DFT results

## rhombohedral Cr3Hf2Si (R-3m, no. 166)
DFT-r2SCAN results
orbital-resolved DOS at E_F for Hf 5d (eV⁻¹ per Hf atom): 0.87
orbital-resolved DOS at E_F for Cr 3d (eV⁻¹ per Cr atom): 0.83
orbital-resolved DOS at E_F for Si 3p (eV⁻¹ per Si atom): 0.13

## LaScGa (P4/nmm)
DFT-r2SCAN results
orbital-resolved DOS at E_F for La 5d (eV⁻¹ per La atom): 0.41
orbital-resolved DOS at E_F for La 4f (eV⁻¹ per La atom): 0.045
orbital-resolved DOS at E_F for Sc 3d (eV⁻¹ per Sc atom): 0.33
orbital-resolved DOS at E_F for Ga 4s (eV⁻¹ per Ga atom): 0.009
orbital-resolved DOS at E_F for Ga 4p (eV⁻¹ per Ga atom): 0.21